Calculated properties

Formula	Space group	Theory	Average distance between Sn and its 3 nearest neighbours [angstrom]
monoclinic K2CaSn2S4	C2/m	PBEsol	2.611